First-principles data

According to r2SCAN+rVV10, Ca₃BiN (P6₃/mmc, No. 194) has a high-frequency edge of the phonon DOS of 608 cm^-1, a mean phonon frequency of 213 cm^-1, a Debye temperature from the mean phonon frequency of 408 K, a widest gap in the phonon density of states of 10 cm^-1, a zero-point energy (ZPE) of 39.5 meV atom⁻¹ and a heat capacity per unit mass at constant volume and 298 K of 0.325 J g⁻¹ K⁻¹.

According to r2SCAN meta-GGA, LaPd₆Sn (P4/mmm, No. 123) has a shear elastic modulus of 47.3 GPa, a modulus of elasticity in tension of 127 GPa, a Poisson's ratio σ of 0.34, a density of 10.7 g/cm³, a K of 136 GPa and a Ranganathan–Ostoja-Starzewski anisotropy index of 0.20.